Calculated properties

HSE06 hybrid DFT gives Ga₂ZrSn₄O₁₃ (P2/m, no. 10) a unit cell volume of 961.6 Å³ and a number of atoms in the cell of 80.
DFT (PBEsol) predicts that C14 TiCr2 (P63/mmc) has a unit cell volume (12 atoms) of 155.9 Å³ and a volume per atom of 12.99 Å³.
BEEF-vdW predicts that Sc₂HfN₂ (R3̄m, no. 166) has a unit cell volume (hexagonal axes) of 214.2 Å³ and a number of formula units Z of 3.
HSEsol gives Na₂₀Ag₃InGe₈Se₂₈ (P1, no. 1) a unit cell volume of 1522 Å³, a number of atoms in the cell of 60 and a volume per atom of 25.37 Å³.
r2SCAN meta-GGA predicts that NiTi11O24 (C2/m) has a unit cell volume (Z = 4) of 1619 Å³.
r2SCAN meta-GGA predicts that TiZn₂Sn (P4/mmm, no. 123) has a unit cell volume (4 atoms) of 66.20 Å³.
DFT (PBE) gives La₂PbSiO₆ (I4/m, no. 87) a unit cell volume of 276.6 Å³ and a number of formula units Z of 2.
DFT-LDA gives RhPt (R-3m) a unit cell volume (hexagonal axes, 6 atoms) of 84.28 Å³.